DFT results

- Hg<sub>2</sub>BiSbAs<sub>2</sub> (Pm, No. 6), (1,1) superlattice: DFT-PBEsol formation energy 0.08 eV/atom
- junction between InGaAs (In fraction 0.8125) and Al<sub>0.3125</sub>Ga<sub>0.6875</sub>P<sub>0.125</sub>Sb<sub>0.875</sub>, strained to InP (001): HSE06 + SOC electron barrier from the first layer into the second 1.06 eV, hole barrier from the first layer into the second -0.495 eV, calculated first layer's gap 0.421 eV, calculated second layer's gap 0.983 eV
- InGa7N8 (Cm), Sn on In's site: hybrid DFT (HSE06) (remark: further charges may be stable) transition level above valence band (+1/0) 2.67 eV, transition level below conduction band (+1/0) 0.02 eV
- Sr4Ga2C (I41/amd): DFT (r2SCAN) density 3.929 g/cm³, mean distance to the nearest neighbour 2.795 Å, lattice constant a 5.200 Å, lattice constant c 31.38 Å, mean distance from the Ga site to its 12 nearest neighbours 3.652 Å
- Ni<sub>2</sub>ScSnO<sub>6</sub> (R3, No. 146): r2SCAN+U mean Bader charge (Ni) 1.38 e, mean Bader charge (Sc) 2.13 e, mean Bader charge (Sn) 2.55 e, mean Bader charge (O) -1.24 e
- Zr<sub>2</sub>TaTe<sub>6</sub> (C2/m, No. 12), atomically thin sheet, 1-layer-thick film: r2SCAN+D3(BJ) mean distance to the nearest neighbour 2.851 Å, height between the outermost atoms 3.659 Å, lattice constant a 3.877 Å, lattice constant b 20.21 Å
- ordered Cs<sub>0.5</sub>Li<sub>0.5</sub>F (C2/c, No. 15): DFT (r2SCAN) gap slope with pressure 189 meV/GPa, calculated gap slope with log volume -6.02 eV, calculated least direct gap slope with log volume -6.20 eV, hydrostatic bulk modulus 31.8 GPa
- Na<sub>3</sub>Bi<sub>3</sub>PaTe<sub>8</sub> (R-3m, No. 166): r2SCAN+rVV10 formation energy -0.70 eV/atom
- MoSe<sub>2</sub> monolayer in contact with Au (111): r2SCAN+rVV10 with HSE06 band edges (remark: this method failed a lab check: a barrier's change between two contacts, against spectra) electron barrier 0.737 eV, hole barrier 1.07 eV
- Ba2MgCu3As4 (P-4m2): DFT (r2SCAN) bulk modulus 67 GPa
- Cd<sub>2</sub>Hg<sub>4</sub>Te<sub>3</sub>SSe<sub>2</sub> (P1, No. 1): PBE0-1/3 calculated band gap 1.58 eV
- ScTiPt2 (P4/mmm): DFT (r2SCAN) largest atomic moment 0.42 μB, magnetisation 0.00 T, size of the spin polarisation at Fermi level 0.00 %, lead of parallel spins over the best other order -16 meV per magnetic atom